Computed values

Formula, Space group, Functional, Remark, Highest Γ-point phonon frequency [cm^-1]
GeS, P21/m, r2SCAN+rVV10, without LO-TO splitting, 319
GaPS2Se2, "C2, monoclinic", LDA, without LO-TO splitting, 531